First-principles data

- CoIn6 (P4/mmm), uniaxial [100] strain of -2%: PBEsol+DMFT coefficient of the T-linear term in the electronic heat capacity 14.077 mJ/(mol K²)
- Fe6BSiGe (P-6): PBEsol+DMFT coefficient of the T-linear term in the electronic heat capacity 221.04 mJ/(mol K²)
- Co2Ni3Pt2 (C2/m), uniaxial [010] strain of +2.4%: PBEsol+DMFT coefficient of the T-linear term in the electronic heat capacity 111.09 mJ/(mol K²)
- (010) Cr4Fe surface (C2/m), 8.0 Å thick film: PBEsol+DMFT coefficient of the T-linear term in the electronic heat capacity 46.200 mJ/(mol K²)
- MnNi3Se2Te2 (Cmm2): PBEsol+DMFT coefficient of the T-linear term in the electronic heat capacity 12.208 mJ/(mol K²)
- RhSb3Se3S5 (Cm): PBEsol+DMFT coefficient of the T-linear term in the electronic heat capacity 12.29 mJ/(mol K²)
- RhCo3Ag2 (Amm2): PBEsol+DMFT coefficient of the T-linear term in the electronic heat capacity 239.52 mJ/(mol K²)
- MoZr7 (P4/mmm), constrained to the Ta7Mo lattice: PBEsol+DMFT coefficient of the T-linear term in the electronic heat capacity 24.784 mJ/(mol K²)
- Al3CoTi4 (Cm): PBEsol+DMFT coefficient of the T-linear term in the electronic heat capacity 22.256 mJ/(mol K²)
- Ta2W, slab model of the (001) surface, approximately 10 Å thick, with V on the outermost Ta sites: PBEsol+DMFT coefficient of the T-linear term in the electronic heat capacity 16.944 mJ/(mol K²)
- (110) Al3Co2Zn surface (P4/mmm), 6.1 Å thick film: PBEsol+DMFT coefficient of the T-linear term in the electronic heat capacity 19.248 mJ/(mol K²)
- Nb2Ta (C2/m), uniaxial [100] strain of +1%: PBEsol+DMFT coefficient of the T-linear term in the electronic heat capacity 10.089 mJ/(mol K²)
- Al3Ti2W (R-3m): PBEsol+DMFT coefficient of the T-linear term in the electronic heat capacity 13.062 mJ/(mol K²)
- (110) AlRu4Ti5 surface (P4/mmm), 4.3 Å thick film: PBEsol+DMFT coefficient of the T-linear term in the electronic heat capacity 21.33 mJ/(mol K²)
- La2Mo2C3 (C2/m): PBEsol+DMFT coefficient of the T-linear term in the electronic heat capacity 4.907 mJ/(mol K²)
- Hf3Ta2Co2 (C2/m): PBEsol+DMFT coefficient of the T-linear term in the electronic heat capacity 15.813 mJ/(mol K²)
- Al3Mn (P42/mnm), -0.8% biaxial strain parallel to (001): PBEsol+DMFT coefficient of the T-linear term in the electronic heat capacity 17.968 mJ/(mol K²)
- Fe2LaSn (P63/mmc), constrained to the LaFe2Ge lattice: PBEsol+DMFT coefficient of the T-linear term in the electronic heat capacity 68.04 mJ/(mol K²)
- CaTi2Ir2 (I4/mmm): PBEsol+DMFT coefficient of the T-linear term in the electronic heat capacity 10.830 mJ/(mol K²)
- iron dinitride (FeN2) (Pnnm): PBEsol+DMFT (remark: doubtful: differences from other cells or methods may come from unequal k-meshes, smearings or other settings) coefficient of the T-linear term in the electronic heat capacity 15.165 mJ/(mol K²)
- CdTi3Zn2 (Cmmm), constrained to the Ti3Zn2Ga lattice: PBEsol+DMFT coefficient of the T-linear term in the electronic heat capacity 25.464 mJ/(mol K²)
- Cr2N3V4 (C2): PBEsol+DMFT coefficient of the T-linear term in the electronic heat capacity 26.658 mJ/(mol K²)
- GaNiPdRh (F-43m): PBEsol+DMFT coefficient of the T-linear term in the electronic heat capacity 33.424 mJ/(mol K²)
- Mg4Rh2Ag3 (P-3m1): PBEsol+DMFT coefficient of the T-linear term in the electronic heat capacity 7.137 mJ/(mol K²)